Simulation summary

- cubic Sc3SnN (Pm-3m): r²SCAN unit cell volume (Z = 1) 87.80 Å³
- rhombohedral RbYSe2 (R-3m): GGA-PBEsol unit cell volume (hexagonal axes, Z = 3) 354.2 Å³, volume per atom 29.51 Å³
- hexagonal BaPdSb (P6_3/mmc): r²SCAN unit cell volume (6 atoms) 181.4 Å³
- monoclinic Si3C2Ge (Cm): PET-MAD-S 1.6 (machine-learned potential) unit cell volume 161.5 Å³, number of formula units Z 2
- orthorhombic PtAuGe2 (Pnnm): SevenNet-l3i5 (machine-learned potential) unit cell volume 150.5 Å³, number of formula units Z 2
- monoclinic C6H4AgNO2 (P2_1/c): r2SCAN+rVV10 unit cell volume 560.6 Å³, number of atoms in the cell 56
- HfPtNiSi2 (I-4m2): rVV10 unit cell volume 151.7 Å³, number of formula units Z 2
- monoclinic MnSi2O6 (C2/c): r²SCAN unit cell volume 389.9 Å³, number of atoms in the cell 36